Simulation summary

Task: estimate the r²SCAN+rVV10 result for FrCuPuTe3 in Cmcm.
Answer: shortest Cu–Te distance 2.60 Å, shortest Pu–Te distance 3.01 Å and shortest Fr–Te distance 3.85 Å

Task: estimate the r²SCAN+rVV10 result for Li2AgBr2Cl in Cmc21.
Answer: shortest Li–Cl distance 2.33 Å, shortest Li–Br distance 2.50 Å and shortest Ag–Cl distance 2.60 Å

Task: estimate the r²SCAN+rVV10 result for P4O9 in R-3c.
Answer: shortest P–O distance 1.44 Å

Task: estimate the r2SCAN result for Fe3Al in I4/mmm.
Answer: shortest Fe–Al distance 2.51 Å and distance between nearest iron atoms 2.52 Å